r2SCAN gives hexagonal YAuGe [P6<sub>3</sub>mc] a unit-cell volume (6 atoms) of 125.5 Å³.
r2SCAN predicts that rhombohedral Na<sub>3</sub>Pt<sub>10</sub>Si<sub>5</sub> [R32] has a unit-cell volume (hexagonal axes) of 914.2 Å³ and a number of atoms in the cell of 54.